With DFT (PBEsol), we obtain for AsCaFePRh in Imm2 (remark: doubtful: it relaxed to a cell whose proportions differ from the given one's by over 8%) a cell volume (Z = 2) of 158.2 Å³.